According to r2SCAN+U+rVV10, Co2AgF12 (space group P-1, no. 2) has a mean Bader basin volume V_Bader of Ag of 11.1 Å^3, a mean Bader basin volume V_Bader of Co of 6.8 Å^3 and a mean Bader basin volume V_Bader of F of 13.1 Å^3.